First-principles data

- hexagonal Ti5As3 (P63/mcm, no. 193): SOGGA volume of the unit cell 244.5 Å³, number of atoms in the cell 16